First-principles data

r2SCAN meta-GGA gives PdLa2Si3 (Imm2) an orbital-resolved DOS at EF for La 5d (eV⁻¹ per La atom) of 0.60, an orbital-resolved DOS at EF for La 4f (eV⁻¹ per La atom) of 0.061, an orbital-resolved DOS at EF for Pd 4d (eV⁻¹ per Pd atom) of 0.15 and an orbital-resolved DOS at EF for Si 3p (eV⁻¹ per Si atom) of 0.16.

r2SCAN with the coupling to phonons gives Pt2ScSi (Cmcm) a Sommerfeld constant γ from r2SCAN of 3.00 mJ/(mol K²).